First-principles data

Task: estimate the PET-OMat-S+D3(BJ) (machine-learned potential) result for S5TeTiW2 (Cm, No. 8) (-1% (001) biaxial strain).
Answer: volume per atom 18.8 Å³ per atom

Q: What does r2SCAN give for K2(OH)Br (P21/m)?
A: The 44 component of the elastic stiffness tensor in Voigt notation is 17.3 GPa, the 55 component of the elastic stiffness tensor in Voigt notation is 7.8 GPa, the 66 component of the elastic stiffness tensor in Voigt notation is 6.4 GPa, the 15 component of the elastic stiffness tensor in Voigt notation is 2.6 GPa, the 25 component of the elastic stiffness tensor in Voigt notation is -2.3 GPa and the 35 component of the elastic stiffness tensor in Voigt notation is -3.9 GPa.